DFT results

Formula & Space group & Functional & Remark & net magnetization [μB/atom] \\
\hline
ThNBr & P4/nmm & r²SCAN+D4 & - & 0.0 \\
RbRa2Nb3O10 & Cm & HSE06 & - & 0.0 \\
Ag2BiInS4 & P2/m & r2SCAN & - & 0.0 \\
rock-salt ErS & - & PBEsol & 4f moments left out & 0.0 \\
AgAu(CN)4 & P2/c & r2SCAN & - & 0.0 \\
Zn8Ga & P-31m & r2SCAN & - & 0.0 \\
NaNi2MnO6 & C2 & r2SCAN & - & 0.0 \\
KZnAs & P63/mmc & r2SCAN & - & 0.0 \\
NbI2Cl3 & Pmmn & r²SCAN+rVV10 & - & 0.0 \\
Na2MgSnS4 & P2/m & r²SCAN+rVV10 & - & 0.0 \\
Sr2LuFeO5 & Ima2 & PBE+U & - & 0.0 \\
Gd3GaS6 & Pnnm & PBE & - & 0.7 \\